Simulation summary

Compound	Space group	Functional	Hull distance [meV/atom]	Cohesive energy of the solid [eV atom⁻¹]	DOS at EF [per eV per atom]	Band value of the electronic specific heat coefficient [mJ/(mol K²)]	Density [g/cm3]
LaRh2As2	P4/nmm	r2SCAN meta-GGA	0.0	5.18	0.52	6.15	8.81